DFT results

Q: What does LAK give for Co7 Mn1 (Fm-3m)?
A: The net magnetic moment per formula unit is 15.78 μB.

Task: estimate the DFT-LDA result for FeGeSiO6 (P2) (remark: another spin order may be lower).
Answer: total spin moment 4.00 μB per formula unit

Q: What does DFT (PBEsol) give for Fe2 Mn1 Pt1 (I4/mmm) (remark: not the ground state)?
A: The net magnetic moment is 8.64 μB per formula unit.

Q: What does DFT (PBEsol) give for orthorhombic lanthanum manganite?
A: The magnetic moment is 3.82 μB per formula unit.

Task: estimate the DFT-LDA result for Fe1 Pt1 (R-3m).
Answer: total magnetic moment 3.13 μB per formula unit

Q: What does BEEF-vdW give for KMnCl3 (P4/mbm) (remark: not the ground state)?
A: The net moment is 5.0 μB/formula unit.

Q: What does DFT (PBEsol) give for Fe1 I1 S2 (C2/m)?
A: The total magnetic moment per formula unit is 0.00 μB.

Q: What does r2SCAN meta-GGA give for CuCr2Se3Cl (P41)?
A: The net moment is 6.00 μB/formula unit.

Q: What does EV93 give for Mn1 Nb1 O3 (R-3) (remark: another spin order may be lower)?
A: The net moment is 4.0 μB/formula unit.

Q: What does HSE06 hybrid DFT give for Li2 O4 Sr1 Ti1 (I-42m)?
A: The magnetic moment is 0.00 μB per formula unit.

Task: estimate the optPBE-vdW result for Ca2 Cu1 Fe1 O3 Se1 (P4/nmm) (remark: other calculations of this phase find no net moment).
Answer: net magnetic moment per formula unit 4.14 μB

Q: What does r²SCAN+U give for Ag3 F7 Ni2 (I4/mmm)?
A: The magnetic moment is 0.00 μB per formula unit.

Task: estimate the DFT (PBEsol) result for MnPt2Pd9 (P-3m1) (remark: doubtful; another spin order may be lower).
Answer: net moment 5.55 μB/formula unit

Q: What does DFT (PBEsol) give for Mn2IrGe (F-43m) (remark: another spin order may be lower)?
A: The net magnetic moment is 3.00 μB/formula unit.

Task: estimate the r2SCAN meta-GGA result for Sm18Si4As17 (P-3m1) (remark: 4f moments left out).
Answer: net magnetic moment 0.00 μB per formula unit

Task: estimate the r2SCAN meta-GGA result for Al1 H2 In3 Te4 (P2/m).
Answer: net magnetic moment 0.00 μB/formula unit

Task: estimate the r2SCAN meta-GGA result for As2 Cr1 Ru2 Ti1 (R3m).
Answer: net magnetic moment 0.00 μB/formula unit

Q: What does r2SCAN meta-GGA give for Sb4 Ta5 (I4/m)?
A: The magnetic moment per formula unit is 0.00 μB.

Task: estimate the DFT (PBEsol) result for C49 hafnium disilicide.
Answer: total magnetic moment 0.00 μB/formula unit

Task: estimate the r2SCAN meta-GGA result for B1 Cr5 (Pmmn).
Answer: total spin moment 0.00 μB per formula unit

Q: What does DFT (PBEsol) give for ScRhFeCd (F-43m) (remark: another spin order may be lower)?
A: The net moment is 1.75 μB per formula unit.

Q: What does r2SCAN meta-GGA give for N1 Ti3 (R-3m)?
A: The magnetic moment is 0.00 μB/formula unit.

Q: What does r²SCAN+U give for Li4Mn3Fe3Te2O16 (Cm)?
A: The net moment per formula unit is 1.00 μB.

Task: estimate the r2SCAN meta-GGA result for C19 Sc8 Ti13 (P-3).
Answer: total spin moment 0.00 μB/formula unit

Task: estimate the r2SCAN meta-GGA result for Mo$_2$NiB$_2$ (molybdenum nickel boride) (P4/mbm).
Answer: total magnetic moment per formula unit 0.00 μB

Task: estimate the r2SCAN meta-GGA result for Mg1 Pt3 (Pm-3m).
Answer: magnetic moment 0.00 μB/formula unit

Task: estimate the r²SCAN+U result for Ni5MnO4(BO3)2 (Pnma).
Answer: total spin moment 0.00 μB per formula unit

Task: estimate the r2SCAN meta-GGA result for Mg2 O3 Zn1 (Cmc2$_1$).
Answer: total magnetic moment 0.00 μB per formula unit

Task: estimate the r2SCAN meta-GGA result for Mn3 Se6 V1 (R-3) (remark: another spin order may be lower).
Answer: magnetic moment 14.0 μB/formula unit

Q: What does DFT (PBE) give for Cs5 Gd1 O4 (Cm)?
A: The net moment is 7.0 μB per formula unit.

Q: What does v2-sregTM give for K3MoS4 (I-43m) (remark: another spin order may be lower)?
A: The magnetic moment per formula unit is 1.00 μB.

Task: estimate the HSEsol result for AlN (aluminum nitride) (P6cc).
Answer: net magnetic moment 0.00 μB per formula unit